Calculated properties

Task: estimate the sX-LDA result for RhSnTe in P2_1/c, No. 14.
Answer: computed band gap 0.24 eV